Crystal; Symmetry; Theory; Result
SrCo5Ga6; P6/mmm; DFT (r2SCAN); "conventional cell volume 186.1 Å³; number of atoms in the cell 12"
trigonal TiAlN2 (titanium aluminum nitride); #156; PET-OMat-S (machine-learned potential); "conventional cell volume 91.96 Å³; number of atoms in the cell 8"
Ti2TaAlC2; P63/mmc; DFT (r2SCAN); conventional cell volume (Z = 2) 155.3 Å³
tetragonal SrHgIn2Ge (strontium mercury indium germanide); #107; hybrid DFT (HSE06); conventional cell volume (Z = 2) 268.8 Å³
YVB4; Pbam; DFT (r2SCAN); conventional cell volume (24 atoms) 240.0 Å³
tetragonal CaMnB4C4; #83; MACE-MPA-0 (machine-learned potential); "conventional cell volume 103.0 Å³; number of formula units Z 1"
SbOBr; C2/m; r2SCAN+rVV10; "conventional cell volume 283.3 Å³; number of atoms in the cell 12; volume per atom 23.61 Å³"
tetragonal KBa2InTe4 (potassium barium indium telluride); #121; DFT (PBE); conventional cell volume (Z = 2) 605.1 Å³
hexagonal Nb4B2SnAs; #187; DFT (r2SCAN); conventional cell volume (8 atoms) 125.5 Å³
Hf2SnSiO8; I-4m2; MACE-MPA-0 (machine-learned potential); "conventional cell volume 294.6 Å³; number of atoms in the cell 24"
cubic Hf-Mn-Pd compound Hf2MnPd; #225; DFT (r2SCAN); "conventional cell volume 268.6 Å³; number of formula units Z 4; volume per atom 16.79 Å³"
Rb3LaF6; P21/c; DFT (r2SCAN); "conventional cell volume 445.2 Å³; number of atoms in the cell 20"